[DFT (r2SCAN)] TiCo3 [R-3m, rhombohedral]: convex hull distance ΔE_hull = 66 meV/atom, cohesive energy (E_coh) = 4.85 eV atom⁻¹, total DOS at the Fermi energy = 0.80 per eV per atom, γ_bare = 7.52 mJ/(mol K²), ρ_calc = 8.03 g/cm^3
[PBEsol+DMFT] WTiMoS6 [P3m1, trigonal]: electronic heat capacity coefficient = 3.546 mJ/(mol K²)
[DFT (r2SCAN)] Y4SnCSb [Cmcm]: convex hull distance ΔE_hull = 48 meV/atom, cohesive energy (E_coh) = 5.18 eV atom⁻¹, total DOS at the Fermi energy = 0.58 per eV per atom, γ_bare = 9.59 mJ/(mol K²), ρ_calc = 5.57 g/cm^3, formation energy per atom including spin-orbit coupling = -0.910 eV atom⁻¹
[r²SCAN+U] BaMnF4 (barium manganese fluoride) [Cmc21, orthorhombic]: phonon entropy at 50 K = 21.0 J/(mol K), phonon entropy at 100 K = 60.6 J/(mol K), phonon entropy at 200 K = 131.4 J/(mol K), phonon entropy at 298 K = 182.4 J/(mol K), phonon entropy at 600 K = 281.4 J/(mol K), phonon entropy at 1000 K = 357.0 J/(mol K)
[DFT (r2SCAN)] Fe2Ni2PdPt2 [C2/m]: convex hull distance ΔE_hull = 75 meV/atom, cohesive energy (E_coh) = 5.05 eV atom⁻¹, total DOS at the Fermi energy = 0.83 per eV per atom, γ_bare = 13.65 mJ/(mol K²), ρ_calc = 13.09 g/cm^3, formation energy per atom including spin-orbit coupling = -0.172 eV atom⁻¹
[DFT (r2SCAN)] Ca3Al3TaSi2O14 [P321]: CV at 50 K = 53 J/(mol K), CV at 100 K = 154 J/(mol K), CV at 200 K = 301 J/(mol K), CV at 298 K = 393 J/(mol K), CV at 600 K = 511 J/(mol K), CV at 1000 K = 547 J/(mol K)
[DFT (r2SCAN)] CrNi12Si3 [P4/mmm, tetragonal]: convex hull distance ΔE_hull = 16 meV/atom, cohesive energy (E_coh) = 4.90 eV atom⁻¹, total DOS at the Fermi energy = 0.57 per eV per atom, γ_bare = 21.6 mJ/(mol K²), ρ_calc = 8.29 g/cm^3
[DFT (r2SCAN)] Cu4Ag3 [C2/m]: convex hull distance ΔE_hull = 80 meV/atom, cohesive energy (E_coh) = 3.38 eV atom⁻¹, total DOS at the Fermi energy = 0.27 per eV per atom, γ_bare = 4.48 mJ/(mol K²), ρ_calc = 9.80 g/cm^3
[PBEsol+DMFT] WTi2S5Te [P3m1, trigonal]: electronic heat capacity coefficient = 12.447 mJ/(mol K²)
[a learned potential, harmonic, at constant volume, without any electrons' part, on a structure that the potential relaxed and DFT didn't] HfTa2W2B12 [R-3m]: lattice specific heat Cv at 298 K (harmonic phonons, ML potential) = 262 J/(mol K)
[r²SCAN+rVV10] Ge29Se46S25 glass (at.%) (remark: a learned potential made the glass): vibrational entropy at 300 K = 4.41 k_B per atom, zero-point energy per atom = 33.8 meV/atom
[DFT (r2SCAN)] BaAl4O7 [C2/c, monoclinic]: phonon entropy at 50 K = 13 J/(mol K), phonon entropy at 100 K = 48 J/(mol K), phonon entropy at 200 K = 127 J/(mol K), phonon entropy at 298 K = 198 J/(mol K), phonon entropy at 600 K = 364 J/(mol K), phonon entropy at 1000 K = 505 J/(mol K)
[DFT (r2SCAN)] TaCo2Ni [I-4m2]: convex hull distance ΔE_hull = 39 meV/atom, cohesive energy (E_coh) = 5.67 eV atom⁻¹, total DOS at the Fermi energy = 0.51 per eV per atom, γ_bare = 4.76 mJ/(mol K²), ρ_calc = 12.23 g/cm^3, formation energy per atom including spin-orbit coupling = -0.160 eV atom⁻¹
[r²SCAN+rVV10] Ni(SCN)2 (nickel thiocyanate) [C2/m, monoclinic]: CV at 50 K = 22.4 J/(mol K), CV at 100 K = 62.3 J/(mol K), CV at 200 K = 107.1 J/(mol K), CV at 298 K = 128.1 J/(mol K), CV at 600 K = 150.5 J/(mol K), CV at 1000 K = 161.7 J/(mol K)
[PBEsol+DMFT] Ir2NiGa [P4/mmm, tetragonal]: electronic heat capacity coefficient = 8.524 mJ/(mol K²)
[DFT (r2SCAN)] FeNi12Si3 [P4/mmm, tetragonal]: convex hull distance ΔE_hull = 12 meV/atom, cohesive energy (E_coh) = 5.00 eV atom⁻¹, total DOS at the Fermi energy = 0.51 per eV per atom, γ_bare = 19.4 mJ/(mol K²), ρ_calc = 8.33 g/cm^3
[DFT (r2SCAN)] Sc4N2S3 [C2/m, monoclinic]: phonon entropy at 50 K = 7.2 J/(mol K), phonon entropy at 100 K = 40.5 J/(mol K), phonon entropy at 200 K = 123.3 J/(mol K), phonon entropy at 298 K = 190.8 J/(mol K), phonon entropy at 600 K = 332.1 J/(mol K), phonon entropy at 1000 K = 442.8 J/(mol K)
[DFT (r2SCAN)] Ir5Ge7 [I4mm, tetragonal]: convex hull distance ΔE_hull = 67 meV/atom, cohesive energy (E_coh) = 5.50 eV atom⁻¹, total DOS at the Fermi energy = 0.44 per eV per atom, γ_bare = 12.6 mJ/(mol K²), ρ_calc = 12.34 g/cm^3, formation energy per atom including spin-orbit coupling = -0.249 eV atom⁻¹
[r²SCAN+rVV10] Y4SnSb2Se [P2/m, monoclinic]: convex hull distance ΔE_hull = 21 meV/atom, cohesive energy (E_coh) = 5.08 eV atom⁻¹, total DOS at the Fermi energy = 0.15 per eV per atom, γ_bare = 2.72 mJ/(mol K²), ρ_calc = 5.85 g/cm^3, formation energy per atom including spin-orbit coupling = -1.440 eV atom⁻¹
[r²SCAN+rVV10] amorphous In39Zn32Sn29 oxide (remark: a learned potential made the glass): vibrational entropy at 300 K = 2.65 k_B per atom, zero-point energy per atom = 61.9 meV/atom
[DFT (r2SCAN)] YPd5Si [P4/mmm, tetragonal]: convex hull distance ΔE_hull = 0.0 meV/atom, cohesive energy (E_coh) = 5.02 eV atom⁻¹, total DOS at the Fermi energy = 0.14 per eV per atom, γ_bare = 2.24 mJ/(mol K²), ρ_calc = 9.44 g/cm^3
[DFT (r2SCAN)] V2RhPt8 [C2/m, monoclinic]: convex hull distance ΔE_hull = 45 meV/atom, cohesive energy (E_coh) = 5.85 eV atom⁻¹, total DOS at the Fermi energy = 0.94 per eV per atom, γ_bare = 24.4 mJ/(mol K²), ρ_calc = 18.06 g/cm^3, formation energy per atom including spin-orbit coupling = -0.359 eV atom⁻¹
[DFT-PBEsol] Ga2Al3P5 [Imm2, orthorhombic]: lowest q = 0 optical phonon frequency ν_opt (minus sign if imaginary) = 90.98 cm⁻¹, mean linear thermal expansivity at 300 K = 3.254 10⁻⁶/K, average Grüneisen parameter at 300 K = 0.487, Cp at 300 K = 211.3 J/(mol K), absolute entropy at 298.15 K = 236.1 J/(mol K)
[r²SCAN+U] LiMoO2 [R-3m, rhombohedral]: CV at 50 K = 8.8 J/(mol K), CV at 100 K = 28.4 J/(mol K), CV at 200 K = 61.2 J/(mol K), CV at 298 K = 78.0 J/(mol K), CV at 600 K = 93.6 J/(mol K), CV at 1000 K = 97.6 J/(mol K)